DFT results

- intermetallic MnNi$_3$Zn$_2$ (P$\bar{3}$m1), $\mathrm{Al_{Ni}}$ (next to 1 Mn and 7 Zn), 1 in 18: SOGGA density of states within about 0.4 eV of the Fermi level 0.563 states/eV per atom, spin polarisation near the Fermi level -14.91 %, largest spin moment on one atom 3.291 μB
- Sr$_2$MgO$_2$Cl$_2$ (I4/mmm): r2SCAN electrons per atom (filled shells, O 2p) 5.5, band centre from the valence band top (filled shells, O 2p) -1.44 eV, electrons per atom (filled shells, Cl 3p) 5.7, band centre from the valence band top (filled shells, Cl 3p) -3.43 eV
- manganese sulfide Mn$_2$S$_3$ (R$\bar{3}$c): HSE06 largest spin moment on one atom 3.445 μB
- V4W5Mo3O34 (P1): r²SCAN+rVV10 density 5.62 g/cm³, energy above competing phases 39 meV/atom, cohesive energy 6.12 eV/atom
- gadolinium tantalum oxide GdTa$_4$O$_{12}$ (Pm): r2SCAN calculated band gap 0.3 eV
- MnTi(PO$_4$)$_2$ (P2$_1$/m): r²SCAN+U elastic constant (C46) -3.9 GPa
- intermetallic Sc$_2$MgRh$_4$In (R$\bar{3}$m): r2SCAN shear modulus 71.4 GPa, Young's modulus 185 GPa, Poisson ratio 0.30, density 8.31 g/cm³, hydrostatic bulk modulus 152 GPa, universal anisotropy index 0.01
- orthorhombic copper germanium telluride (010)/tetragonal AlInAs$_2$ (100) [zincblende (110)]: r²SCAN+rVV10 shortest distance across 2.34 Å, interface dipole -0.55 eV
- Cd$_2$AsI (Pmma): HSE06+D3 calculated least direct gap 1.85 eV, calculated band gap with spin-orbit coupling 1.73 eV, density 5.66 g/cm³, energy above competing phases 41 meV/atom
- Cd3Se2S (Cc), S on Cd's site, site 4a at 0.02 0.42 0.01: r²SCAN+rVV10 with HSE06 band edges transition level above valence band (-1/-2) 1.61 eV, transition level below conduction band (-1/-2) 0.07 eV
- La$_2$SbS$_5$ (Pbam): r2SCAN states at the Fermi level per eV per atom of its element (La 5d) 0.033, states at the Fermi level per eV per atom of its element (La 4f) 0.034, states at the Fermi level per eV per atom of its element (Sb 5s) 0.32, states at the Fermi level per eV per atom of its element (Sb 5p) 0.015, states at the Fermi level per eV per atom of its element (S 3p) 0.20
- SrZrSe3 (Pnma): r²SCAN+rVV10 rms displacement at 298 K (Se, a) 0.097 Å, rms displacement at 298 K (Se, b) 0.088 Å, rms displacement at 298 K (Se, c) 0.094 Å
- GaAl$_2$BP$_4$ (P3m1): GFN1-xTB (tight binding) lowest optical phonon at the zone centre (negative if imaginary) 66.28 cm⁻¹
- Ge$_{46}$As$_{17}$Te$_{24}$Se$_{13}$ glass: r²SCAN+rVV10 (remark: a learned potential made the glass) density 5.22 g/cm³
- LaPd$_2$GeP (I4mm): r2SCAN field gradient Vzz (La) -1.01 ×10²¹ V/m², field gradient's asymmetry (La) 0.00, quadrupole coupling size (La) 5.03 MHz, highest NQR line (La) 1.08 MHz, field gradient Vzz (Ge) 6.35 ×10²¹ V/m², field gradient's asymmetry (Ge) 0.00
- ytterbium nickel hydride YbNi$_2$H$_6$ (P6/mmm): r2SCAN field gradient Vzz (Ni) 8.09 ×10²¹ V/m², field gradient's asymmetry (Ni) 0.02, quadrupole coupling size (Ni) 31.7 MHz, highest NQR line (Ni) 15.8 MHz, field gradient Vzz (H) -0.49 ×10²¹ V/m², field gradient's asymmetry (H) 0.48
- Tl$_2$TeO$_3$ (P2$_1$/c), $\mathrm{Tl_{Te}}$, in the growth that favours it most: r²SCAN+rVV10 with HSE06 band edges (remark: further charges may be stable) formation energy with Fermi level in mid gap 2.31 eV
- Am$_3$Si$_6$N$_{11}$ (P4bm): r2SCAN net magnetic moment 0.9 μB per atom
- double perovskite Sr$_2$ScSbO$_6$ (P2$_1$/c), $\mathrm{Li_{Sr}}$: r²SCAN with HSE06 band edges emission width at 300 K (electron capture at charge 0) 0.66 eV
- intermetallic MnPd$_5$Au$_6$ (Cmmm): r2SCAN magnetisation 0.30 T, spin polarisation at Fermi level -7 %
- FrU(PO4)2 (P-3m1): HSE06 sizes of the largest moments within atomic spheres (U) 0.88 μB
- Pd14CuAu (Amm2): r2SCAN formation energy 0.0 eV per atom
- cobalt germanide Co$_3$Ge (Pm$\bar{3}$m): r2SCAN site moments (Co) 1.68 μB
- Ba$_4$RhAsBrCl (P2/m), +2% uniaxial strain along [010]: PBEsol (remark: doubtful) mean electronic relative permittivity 7.342, long-wavelength refractive index (mean over directions) 2.710